Calculated properties

| Compound | Method | Remark | Result |
|---|---|---|---|
| cubic GaSb(110)/chalcopyrite CuAlTe2(110) junction, fit 4 | r2SCAN+rVV10 with dielectric-dependent hybrid r2SCAN band edges | this method missed its lab check | hole barrier from GaSb into CuAlTe2 0.68 eV; electron barrier from CuAlTe2 into GaSb -0.98 eV |
| R-3m B6As(0001) on F-43m SiC(111)B, fit 2 | r2SCAN+rVV10 with HSE06 band edges | - | hole barrier from B6As into SiC 0.194 eV; electron barrier from SiC into B6As 1.36 eV |